First-principles data

tetragonal Mn2RhIr in #139
functional: DFT-r2SCAN
bulk modulus: 198 GPa

orthorhombic BaSnS3 in #62
functional: r2SCAN+rVV10
bulk modulus: 56 GPa

monoclinic MgBi2 in #12
functional: r2SCAN+rVV10
bulk modulus: 35 GPa

tetragonal Li2BaGeSe4 in #121
functional: DFT-r2SCAN
bulk modulus: 36 GPa